According to r2SCAN, IrP4 (space group P21/c) has a plasma frequency of 3.62 eV, a rms Fermi velocity of 7.45 ×10⁵ m/s, a resistivity times mean free path of 29.9 ×10⁻¹⁶ Ω m², a lowest plasma frequency of 1.40 eV, a highest plasma frequency of 4.37 eV and a resistivity times mean free path along best axis of 21.3 ×10⁻¹⁶ Ω m².
According to r2SCAN, MgAu5Ga (space group P4/mmm) has a plasma frequency of 7.77 eV, a rms Fermi velocity of 12.1 ×10⁵ m/s, a resistivity times mean free path of 10.3 ×10⁻¹⁶ Ω m², a lowest plasma frequency of 7.75 eV, a highest plasma frequency of 7.82 eV and a resistivity times mean free path along best axis of 10.2 ×10⁻¹⁶ Ω m².
According to r2SCAN, Hf2TiNi2 (space group Immm) has a plasma frequency of 3.70 eV, a rms Fermi velocity of 3.02 ×10⁵ m/s, a resistivity times mean free path of 11.3 ×10⁻¹⁶ Ω m², a lowest plasma frequency of 2.61 eV, a highest plasma frequency of 4.37 eV and a resistivity times mean free path along best axis of 8.53 ×10⁻¹⁶ Ω m².
According to r2SCAN, La6CoRh2Pd (space group R3) has a plasma frequency of 2.22 eV, a rms Fermi velocity of 2.64 ×10⁵ m/s, a resistivity times mean free path of 28.6 ×10⁻¹⁶ Ω m², a lowest plasma frequency of 2.14 eV, a highest plasma frequency of 2.38 eV and a resistivity times mean free path along best axis of 25.7 ×10⁻¹⁶ Ω m².